Task: estimate the PBEsol+D3(BJ) result for orthorhombic K4SiGeAs4 (space group I222, orthorhombic).
Answer: electron effective mass 1.10 m_e

Q: What does DFT (r2SCAN) give for hexagonal yttrium disilicide (absolute temperature 300 K) (remark: metallic, and in good metals electrons carry most of the heat; the lattice part leaves out scattering by electrons, so may be too high)?
A: The lattice thermal conductivity is 3.1 W/(m K), the isotopically pure lattice thermal conductivity is 3.1 W/(m K), the lattice thermal conductivity in 100 nm grains is 2.8 W/(m K), the lattice thermal diffusivity is 1.6 mm²/s, the isochoric heat capacity is 1.96 MJ/(m³ K) and the heat capacity weighted anharmonic linewidth percent of frequency is 5.3.

Task: estimate the r²SCAN+rVV10 result for In6GeBr8 (space group R-3).
Answer: electrons per atom (filled shells, Br 4p) 5.3 and band centre from the valence band top (filled shells, Br 4p) -2.55 eV

Task: estimate the DFT (r2SCAN) result for a self-trapped hole (STH) in orthorhombic HgBeSe2 (space group Pna2_1, orthorhombic) (remark: no self-trapped carrier was found).
Answer: trapping energy 0.00 eV

Task: estimate the DFT (r2SCAN) result for hexagonal La2AgAuSi2 (space group P-6m2, hexagonal).
Answer: plasma frequency 1.92 eV, rms Fermi velocity 3.36 ×10⁵ m/s, resistivity times mean free path 57.8 ×10⁻¹⁶ Ω m², lowest plasma frequency 0.95 eV, highest plasma frequency 2.25 eV and resistivity times mean free path along best axis 43.2 ×10⁻¹⁶ Ω m²

Task: estimate the hybrid DFT (HSE06) result for trigonal Cs2LuScS4 (space group P-3m1, trigonal).
Answer: computed band gap 2.80 eV

Q: What does DFT (r2SCAN) give for tetragonal PdCuZnAl (space group P4mm, tetragonal)?
A: The bulk modulus is 148 GPa.

Q: What does r²SCAN+rVV10 give for monoclinic SbSe3 (space group C2, monoclinic)?
A: The formation energy is -0.10 eV/atom.

Task: estimate the PET-MAD-S 1.6 (machine-learned potential) result for tetragonal cadmium diarsenide (space group I4_122, tetragonal).
Answer: mean lattice thermal conductivity at 300 K 3.296 W/(m K), lattice thermal conductivity across the c axis at 300 K 2.614 W/(m K), lattice thermal conductivity along the c axis at 300 K 4.661 W/(m K) and mean lattice thermal conductivity at 300 K with a single isotope of each element 3.317 W/(m K)

Task: estimate the DFT (r2SCAN) result for monoclinic Y3Ir2Sn4 (space group C2/m, monoclinic).
Answer: shear modulus 40.4 GPa, Young's modulus 105 GPa, Poisson ratio 0.30, density 8.81 g/cm³, hydrostatic bulk modulus 85.3 GPa and universal anisotropy index 1.4

Task: estimate the SCAN result for orthorhombic YCu3Ga2 (space group Cmmm, orthorhombic) (keeping the YCu3Al2 lattice).
Answer: computed band gap 0.00 eV

Q: What does DFT (r2SCAN) give for amorphous Si70Y16B14 oxide (remark: a learned potential made the glass)?
A: The static dielectric constant is 5.280.

Q: What does hybrid DFT (HSE06) give for wurtz-stannite Cu2CdSiS4?
A: The electronic permittivity is 5.84, the lowest optical vibration at Γ is 54 cm⁻¹ and the highest vibration at Γ, with the longitudinal shift is 553 cm⁻¹.

Task: estimate the DFT (r2SCAN) result for tetragonal CaPd2Au (space group P4/mmm, tetragonal).
Answer: absorption of a small sphere in water (400 to 700 nm) 16 μm²/μm³ and absorption of a small sphere in water (700 to 1350 nm) 7.2 μm²/μm³

Q: What does DFT (r2SCAN) give for triclinic InGa3S4Te2 (space group P1, triclinic)?
A: The density is 4.324 g/cm³, the mean distance to the nearest neighbour is 2.341 Å, the lattice constant a is 6.802 Å, the lattice constant b is 6.919 Å, the lattice constant c is 7.632 Å and the mean distance from Ga to its 4 nearest neighbours is 2.433 Å.

Q: What does DFT (r2SCAN) give for the (100) face of tetragonal LaYBC2 (space group I4mm, tetragonal) (11.2 Å thick film)?
A: The density of states within about 0.2 eV of the Fermi level is 0.442 states/eV per atom.

Q: What does DFT-PBEsol give for cubic RhCo7 (space group Fm-3m, cubic)?
A: The volume is 10.9 Å³/atom.

Q: What does r²SCAN with HSE06 band edges give for a gallium dopant on a germanium site in MgAgAs-type TiPtGe?
A: The transition level above valence band (0/-1) is 0.04 eV and the transition level below conduction band (0/-1) is 1.58 eV.

Task: estimate the MS-B86bl result for ZrCoNiZn (space group F-43m) (+0.5% uniaxial strain along [111]).
Answer: volume 13.7 Å³/atom

Q: What does DFT-PBEsol give for HfTa2W3 (space group P-3m1) (on the lattice of TiTa2W3)?
A: The resistivity times mean free path, ρλ (along c) is 6.835 10⁻¹⁶ Ω m².

Task: estimate the DFT (r2SCAN) result for orthorhombic nickel arsenic sulfide (space group Pmn2_1, orthorhombic).
Answer: shear modulus 56.7 GPa, Young's modulus 144 GPa, Poisson ratio 0.27, density 5.81 g/cm³, hydrostatic bulk modulus 104 GPa and universal anisotropy index 0.10
When NiAsS (phase not stated) is measured, the density is 5.9 g/cm³.

Q: What does DFT (r2SCAN) give for monoclinic H6InGaN2F6 (space group Cm, monoclinic) (-1% isotropic strain within the (001) plane)?
A: The longest distance from H to its first shell of neighbours is 1.027 Å and the strain normal to the (001) plane is 0.837 %.

Q: What does r²SCAN+SOC give for a silicon dopant on a germanium site (next to 4 Ge and 4 Hf) in tetragonal HfAgGe2 (space group P4/nmm, tetragonal) (substituted fraction x = 1/16)?
A: The density of states within about 0.4 eV of the Fermi level is 0.379 states/eV per atom.

Q: What does DFT (r2SCAN) give for V2NiPd5 (space group I4/mmm) (remark: doubtful)?
A: The lowest optical phonon at the zone centre (negative if imaginary) is 56.28 cm⁻¹.

Q: What does DFT (r2SCAN) give for an antimony dopant on a mercury site (site 2 of 2) in orthorhombic ordered Cd0.25Hg0.75Se (space group Pmn2_1, orthorhombic) (8.33% Sb doping)?
A: The lattice constant a is 8.756 Å, the lattice constant b is 7.586 Å, the lattice constant c is 7.202 Å, the mean distance from the doped site to its 4 nearest neighbours is 2.792 Å and the change in volume per atom is 1.594 %.

Q: What does r²SCAN+rVV10 give for hexagonal Cs4PtSn9 (space group P6_3mc, hexagonal)?
A: The formation energy is -0.27 eV/atom.

Q: What does r²SCAN+rVV10 give for amorphous Si88Al12 oxynitride with 11% N (remark: a learned potential made the glass)?
A: The density is 2.410 g/cm³, the Young's modulus is 93.240 GPa, the mean coordination of the cations is 4.005, the mean bond length is 1.651 Å and the formation energy is -2.717 eV/atom.

Task: estimate the DFT (r2SCAN) result for tetragonal TbSb2O4Cl (space group P4/mmm, tetragonal).
Answer: hole mass (in the ab plane) 0.68 m_e and hole mass (along c) 1.6 m_e

Q: What does HSE06 with spin–orbit coupling give for monoclinic CuNbO3 (space group P2_1/c, monoclinic)?
A: The undoped conductivity over relaxation time (900 K) is 0.00022 ×10¹⁸ per Ω m s.

Task: estimate the DFT (r2SCAN) result for cubic Li9Zn7N8 (space group F-43m, cubic).
Answer: formation energy -0.38 eV/atom

Q: What does HSE06 with spin–orbit coupling give for CB electrons in monoclinic InTeS (space group P2_1/c, monoclinic)?
A: The highest power factor over relaxation time (with a coefficient of at least 100 microvolt per K, 300 K) is 5.0 ×10¹⁰ W/(m K² s).

Q: What does DFT (r2SCAN) give for monoclinic Y2PdSn (space group P2_1/m, monoclinic)?
A: The mean Bader basin volume (Y) is 17.2 Å³, the mean Bader basin volume (Pd) is 30.6 Å³ and the mean Bader basin volume (Sn) is 36.3 Å³.